First-principles data

formula, space group, method, DFT-calculated bandgap Eg of the NaCl-type polymorph [eV]
AcP, P63/mmc, the relaxation of a second structure type (r2SCAN+rVV10), 0.33